Calculated properties

compound  symmetry  case  functional  remark  atomic volume [Å^3/atom]
F  R-3m  -  r2SCAN+D3(BJ)  doubtful: two programs disagree under rVV10  14.4
Hf2B  R3m  -  HISS  -  16.3
Sn3Ge2C  I-4m2  -  r2SCAN+D3(BJ)  -  23.8
BaSe2Mo2O11  Cmc21  +0.75% biaxial strain in the (010) plane  optB88-vdW  -  15.8